First-principles data

Crystal & Space group & Functional & Remark & Magnetic moment [μB/formula unit] \\
\hline
Au1 Co3 Fe8 & P4/nmm & r2SCAN & the magnetic order is undecided & 27.60 \\
inverse Heusler Mn2CoGe & F-43m & PBE & doubtful & 3.0 \\